Simulation summary

At the r²SCAN+U level, La1 Mn8 O48 Se8 Sr7 (P1) shows a cell volume (Z = 1) of 905.0 Å³. At the r²SCAN+D3(BJ) level, Mo1 Re2 S6 Se4 W2 (Cm) shows a cell volume (Z = 2) of 568.2 Å³. According to PET-OMat-S (machine-learned potential), Zr4AuC2As (P-6m2) has a cell volume of 134.6 Å³, a number of formula units Z of 1 and a volume per atom of 16.82 Å³. According to r2SCAN, Cs1 O5 Sc3 (Amm2) has a cell volume (18 atoms) of 279.5 Å³. According to MACE-MPA-0+D3(BJ) (machine-learned potential), Ba2 Bi1 Ca2 S1 Sb1 (I4mm) has a cell volume of 489.2 Å³ and a number of formula units Z of 2. According to r2SCAN, Pb4 Se5 Sn1 (I4/mmm) has a cell volume (20 atoms) of 581.5 Å³ and a volume per atom of 29.07 Å³. At the PBE+D3 level, beta-MgCl2 shows a cell volume (Z = 1) of 68.03 Å³ and a volume per atom of 22.68 Å³. According to r²SCAN+rVV10, FeIn2Se3S (P21/c) has a cell volume (28 atoms) of 676.8 Å³.